WSe<sub>2</sub> (No. 194), temperature: 300 / Boltzmann equation in PET-MAD, on a structure that the potential relaxed and DFT didn't / direction-averaged lattice thermal conductivity at 300 K from the phonon BTE with a machine-learning interatomic potential: 39.82 W m-1 K-1 / mean phonon thermal conductivity κ<sub>ph</sub> at 300 K for isotopically pure material (Boltzmann transport, machine-learned force field): 43.34 W m-1 K-1 / MLIP-predicted mean relative line width of the phonon modes at 300 K from the Peierls-Boltzmann equation: 0.29 % / off-diagonal share of the lattice thermal conductivity at 300 K in an MLIP-based BTE calculation: 0.04 % / fraction of the scattering of heat-carrying phonons arising from four-phonon (4ph) processes at 300 K in a Boltzmann transport calculation with a machine learning interatomic potential (MLIP): 2.1 % / thermal-conductivity-weighted median phonon mean free path at 300 K from the BTE with a machine-learning interatomic potential: 159.4 nm [lab value: WSe2 (phase not stated): thermal conductivity 0.05 W/(m K) (along c, record low value, not typical of bulk crystal)]
Nb<sub>2</sub>SiTe<sub>4</sub> (No. 14), temperature: 300 / Boltzmann equation in PET-MAD, on a structure that the potential relaxed and DFT didn't / direction-averaged lattice thermal conductivity at 300 K from the phonon BTE with a machine-learning interatomic potential: 8.50 W m-1 K-1 / κ<sub>L</sub> along the highest-κ<sub>L</sub> direction (BTE, MLIP, 300 K): 12.86 W m-1 K-1 / lowest directional lattice thermal conductivity at 300 K from the Boltzmann transport equation with a machine-learning interatomic potential: 0.83 W m-1 K-1 / ratio of largest to smallest principal lattice thermal conductivity at 300 K from the phonon Boltzmann equation with a machine-learnt potential: 15.58 / mean phonon thermal conductivity κ<sub>ph</sub> at 300 K for isotopically pure material (Boltzmann transport, machine-learned force field): 8.61 W m-1 K-1 / MLIP-predicted mean relative line width of the phonon modes at 300 K from the Peierls-Boltzmann equation: 1.30 %
HfTe<sub>2</sub>O<sub>6</sub> (No. 14), temperature: 300 / Boltzmann equation in PET-MAD, on a structure that the potential relaxed and DFT didn't / direction-averaged lattice thermal conductivity at 300 K from the phonon BTE with a machine-learning interatomic potential: 1.45 W m-1 K-1 / κ<sub>L</sub> along the highest-κ<sub>L</sub> direction (BTE, MLIP, 300 K): 1.65 W m-1 K-1 / lowest directional lattice thermal conductivity at 300 K from the Boltzmann transport equation with a machine-learning interatomic potential: 1.31 W m-1 K-1 / ratio of largest to smallest principal lattice thermal conductivity at 300 K from the phonon Boltzmann equation with a machine-learnt potential: 1.27 / mean phonon thermal conductivity κ<sub>ph</sub> at 300 K for isotopically pure material (Boltzmann transport, machine-learned force field): 1.45 W m-1 K-1 / MLIP-predicted mean relative line width of the phonon modes at 300 K from the Peierls-Boltzmann equation: 3.80 %
Te5S (C2), temperature: 300 / Boltzmann equation in PET-MAD, on a structure that the potential relaxed and DFT didn't / direction-averaged lattice thermal conductivity at 300 K from the phonon BTE with a machine-learning interatomic potential: 0.89 W m-1 K-1 / κ<sub>L</sub> along the highest-κ<sub>L</sub> direction (BTE, MLIP, 300 K): 1.31 W m-1 K-1 / lowest directional lattice thermal conductivity at 300 K from the Boltzmann transport equation with a machine-learning interatomic potential: 0.53 W m-1 K-1 / ratio of largest to smallest principal lattice thermal conductivity at 300 K from the phonon Boltzmann equation with a machine-learnt potential: 2.47 / mean phonon thermal conductivity κ<sub>ph</sub> at 300 K for isotopically pure material (Boltzmann transport, machine-learned force field): 0.89 W m-1 K-1 / MLIP-predicted mean relative line width of the phonon modes at 300 K from the Peierls-Boltzmann equation: 3.04 %